cobalt phosphoselenide (space group P2$_{1}$3)
functional: r²SCAN
unit cell volume: 173.7 Å³
number of atoms in the cell: 12
volume per atom: 14.48 Å³

GeC (space group I-4m2)
functional: GGA-PBEsol
unit cell volume (20 atoms): 244.4 Å³
volume per atom: 12.22 Å³